Calculated properties

formula  space group  system  theory  result
strontium silver lead fluoride SrAg2PbF8  Pmmm  -  r²SCAN  theoretical band gap including spin-orbit coupling 0.00 eV
intermetallic MgPt2Zn  I4/mmm  -  r²SCAN  bulk modulus B 165 GPa
InSbCl6  P3  -  r2SCAN+rVV10  in-plane (ab) electron effective mass 0.90 mₑ; m_e*[001] 0.77 mₑ
intermetallic Sc6Ir5Zn  Immm  -  r²SCAN  volume 16.8 A^3/atom
Y2ZrN3  P-3m1  -  r²SCAN  superconducting gap parameter Δ 0.14 meV; relative width of the superconducting gap distribution 45 %; London penetration length 50 nm; coherence length 820 nm; renormalized Sommerfeld coefficient γ_0(1 + λ_ep) 3.6 mJ/(K² mol of formula units); density of states at the Fermi level for both spins 0.18 per eV per atom
intermetallic Ca5Ag4Zn  P4/mmm  (110)-oriented surface, terminated by Ca5Ag4Zn over Ca5Ag4Zn  r²SCAN  electron work function 2.89 eV
YLaKRbO4  P2/m  -  SevenNet-0 (machine-learned potential)  volume 18.3 A^3/atom
LaCu2GaSi  P4/nmm  -  r²SCAN  λ 0.41; proportion of the total e-ph coupling strength λ carried by the three lowest-lying branches 25 %; SC transition temperature (Tc) 0.34 K; anisotropic T_c 0.38 K; T_c^McMillan 0.39 K; T_c^AD 0.40 K